First-principles data

crystal; symmetry; functional; result
Ba2AlGe; Amm2; r²SCAN; "main component Vzz of the EFG tensor at Al 1.48 ×10²¹ V/m²; EFG asymmetry parameter η at the Al site 0.69; magnitude of e²qQ/h at the Al site 5.25 MHz; highest nuclear quadrupole resonance frequency of aluminum 1.46 MHz; main component Vzz of the EFG tensor at Ge -3.11 ×10²¹ V/m²; EFG asymmetry parameter η at the Ge site 0.68"
trigonal magnesium iridium zinc germanide (MgIr2Zn3Ge2); P3m1, trigonal; r²SCAN; "main component Vzz of the EFG tensor at Mg -0.79 ×10²¹ V/m²; EFG asymmetry parameter η at the Mg site 0.00; magnitude of e²qQ/h at the Mg site 3.80 MHz; highest nuclear quadrupole resonance frequency of magnesium 1.14 MHz"
orthorhombic Ti-Co-Rh-Ir compound TiCoRhIr; Pmmm, orthorhombic; r²SCAN; "main component Vzz of the EFG tensor at Ti 1.48 ×10²¹ V/m²; EFG asymmetry parameter η at the Ti site 0.10; magnitude of e²qQ/h at the Ti site 8.85 MHz; highest nuclear quadrupole resonance frequency of titanium 1.90 MHz; main component Vzz of the EFG tensor at Co 1.94 ×10²¹ V/m²"
triclinic C5H5AgClN5O4; P-1, triclinic; r2SCAN+rVV10; "main component Vzz of the EFG tensor at Ag -22.1 ×10²¹ V/m²; EFG asymmetry parameter η at the Ag site 0.17; main component Vzz of the EFG tensor at Cl 0.60 ×10²¹ V/m²; EFG asymmetry parameter η at the Cl site 0.09; magnitude of e²qQ/h at the Cl site 1.18 MHz; highest nuclear quadrupole resonance frequency of chlorine 0.590 MHz"
monoclinic yttrium copper selenide (Y5CuSe4); C2/m, monoclinic; r²SCAN; "main component Vzz of the EFG tensor at Cu 2.78 ×10²¹ V/m²; EFG asymmetry parameter η at the Cu site 0.72; magnitude of e²qQ/h at the Cu site 14.8 MHz; highest nuclear quadrupole resonance frequency of copper 8.02 MHz"
TiPd2Ag; P4/mmm; r²SCAN; "main component Vzz of the EFG tensor at Ti 2.75 ×10²¹ V/m²; EFG asymmetry parameter η at the Ti site 0.00; magnitude of e²qQ/h at the Ti site 16.4 MHz; highest nuclear quadrupole resonance frequency of titanium 3.52 MHz; main component Vzz of the EFG tensor at Pd -5.04 ×10²¹ V/m²; EFG asymmetry parameter η at the Pd site 0.00"
K3NaTh2Se6; C2/m; r2SCAN+rVV10; "main component Vzz of the EFG tensor at Na 0.57 ×10²¹ V/m²; EFG asymmetry parameter η at the Na site 0.05; magnitude of e²qQ/h at the Na site 1.44 MHz; highest nuclear quadrupole resonance frequency of sodium 0.721 MHz; main component Vzz of the EFG tensor at Th 12.0 ×10²¹ V/m²; EFG asymmetry parameter η at the Th site 0.33"
hexagonal Tm-Co-Bi compound Tm6CoBi2; P-62m, hexagonal; r2SCAN+rVV10; "main component Vzz of the EFG tensor at Co 3.23 ×10²¹ V/m²; EFG asymmetry parameter η at the Co site 0.00; magnitude of e²qQ/h at the Co site 32.8 MHz; highest nuclear quadrupole resonance frequency of cobalt 7.03 MHz; main component Vzz of the EFG tensor at Bi -6.31 ×10²¹ V/m²; EFG asymmetry parameter η at the Bi site 0.00"
β-TiCu4; -; r²SCAN; "main component Vzz of the EFG tensor at Ti 0.88 ×10²¹ V/m²; EFG asymmetry parameter η at the Ti site 0.04; magnitude of e²qQ/h at the Ti site 5.24 MHz; highest nuclear quadrupole resonance frequency of titanium 1.12 MHz"
monoclinic niobium molybdenum selenide (Nb3MoSe8); Pm, monoclinic; r2SCAN+rVV10; "main component Vzz of the EFG tensor at Mo -7.24 ×10²¹ V/m²; EFG asymmetry parameter η at the Mo site 0.28; magnitude of e²qQ/h at the Mo site 3.85 MHz; highest nuclear quadrupole resonance frequency of molybdenum 1.14 MHz"
cubic scandium aluminum nitride (Sc6Al2N); Fm-3m, cubic; r²SCAN; "main component Vzz of the EFG tensor at Sc -4.37 ×10²¹ V/m²; EFG asymmetry parameter η at the Sc site 0.00; magnitude of e²qQ/h at the Sc site 23.3 MHz; highest nuclear quadrupole resonance frequency of scandium 4.98 MHz; main component Vzz of the EFG tensor at Al 0.00 ×10²¹ V/m²; main component Vzz of the EFG tensor at N 0.00 ×10²¹ V/m²"
orthorhombic K3TbGe3O8(OH)2; Pnma, orthorhombic; r²SCAN; "main component Vzz of the EFG tensor at H 2.66 ×10²¹ V/m²; EFG asymmetry parameter η at the H site 0.10; magnitude of e²qQ/h at the H site 0.184 MHz; highest nuclear quadrupole resonance frequency of hydrogen 0.142 MHz"
orthorhombic sodium copper iridium fluoride (Na2CuIrF7); Imma, orthorhombic; r²SCAN; "main component Vzz of the EFG tensor at Cu 25.6 ×10²¹ V/m²; EFG asymmetry parameter η at the Cu site 0.10; magnitude of e²qQ/h at the Cu site 136 MHz; highest nuclear quadrupole resonance frequency of copper 68.1 MHz"
monoclinic Sr-Ga-Al compound Sr3Ga4Al2; C2/m, monoclinic; r²SCAN; "main component Vzz of the EFG tensor at Al 1.56 ×10²¹ V/m²; EFG asymmetry parameter η at the Al site 0.44; magnitude of e²qQ/h at the Al site 5.53 MHz; highest nuclear quadrupole resonance frequency of aluminum 1.60 MHz"
orthorhombic Nb-V-Ni-Rh compound NbVNiRh; Pmmm, orthorhombic; r²SCAN; "main component Vzz of the EFG tensor at Rh 1.57 ×10²¹ V/m²; EFG asymmetry parameter η at the Rh site 0.67"
tetragonal Sr-In compound Sr9In4; I4/m, tetragonal; r²SCAN; "main component Vzz of the EFG tensor at In -8.27 ×10²¹ V/m²; EFG asymmetry parameter η at the In site 0.77; magnitude of e²qQ/h at the In site 154 MHz; highest nuclear quadrupole resonance frequency of indium 24.5 MHz"
monoclinic sodium thallium titanium oxide (NaTlTiO3); C2/c, monoclinic; r²SCAN; "main component Vzz of the EFG tensor at Ti -1.91 ×10²¹ V/m²; EFG asymmetry parameter η at the Ti site 0.88; magnitude of e²qQ/h at the Ti site 11.4 MHz; highest nuclear quadrupole resonance frequency of titanium 2.23 MHz"
LaRhCuAl5; Imm2; r²SCAN; "main component Vzz of the EFG tensor at Cu 1.13 ×10²¹ V/m²; EFG asymmetry parameter η at the Cu site 0.81; magnitude of e²qQ/h at the Cu site 6.02 MHz; highest nuclear quadrupole resonance frequency of copper 3.32 MHz"
Y3RhIr2ZnIn2; Amm2; r²SCAN; "main component Vzz of the EFG tensor at Rh 4.43 ×10²¹ V/m²; EFG asymmetry parameter η at the Rh site 0.71; main component Vzz of the EFG tensor at Zn -1.20 ×10²¹ V/m²; EFG asymmetry parameter η at the Zn site 0.33; magnitude of e²qQ/h at the Zn site 3.54 MHz; highest nuclear quadrupole resonance frequency of zinc 1.04 MHz"
monoclinic SnAs2O7; P21/c, monoclinic; r²SCAN; "main component Vzz of the EFG tensor at Sn 2.05 ×10²¹ V/m²; EFG asymmetry parameter η at the Sn site 0.31"
tetragonal Rh-Ir-Zn compound RhIr2Zn5; I4/mmm, tetragonal; r²SCAN; "main component Vzz of the EFG tensor at Rh 5.62 ×10²¹ V/m²; EFG asymmetry parameter η at the Rh site 0.00"
tetragonal strontium ruthenium silicide (SrRuSi); P4/nmm, tetragonal; r²SCAN; "main component Vzz of the EFG tensor at Sr -3.17 ×10²¹ V/m²; EFG asymmetry parameter η at the Sr site 0.00; magnitude of e²qQ/h at the Sr site 23.4 MHz; highest nuclear quadrupole resonance frequency of strontium 3.89 MHz; main component Vzz of the EFG tensor at Ru 9.82 ×10²¹ V/m²; EFG asymmetry parameter η at the Ru site 0.00"
tetragonal Ti-Pd-Ag compound TiPd6Ag; P4/mmm, tetragonal; r²SCAN; "main component Vzz of the EFG tensor at Ti -0.65 ×10²¹ V/m²; EFG asymmetry parameter η at the Ti site 0.00; magnitude of e²qQ/h at the Ti site 3.87 MHz; highest nuclear quadrupole resonance frequency of titanium 0.828 MHz; main component Vzz of the EFG tensor at Ag 1.53 ×10²¹ V/m²; EFG asymmetry parameter η at the Ag site 0.00"
orthorhombic Mo-Ru compound MoRu3; Imm2, orthorhombic; r²SCAN; "main component Vzz of the EFG tensor at Mo -3.37 ×10²¹ V/m²; EFG asymmetry parameter η at the Mo site 0.13; magnitude of e²qQ/h at the Mo site 1.79 MHz; highest nuclear quadrupole resonance frequency of molybdenum 0.536 MHz"